First-principles data

r2SCAN+rVV10 run on CsYP₂Se₆ [P312, No. 149], (0001)-oriented surface finished: surface ionization energy = 4.23 eV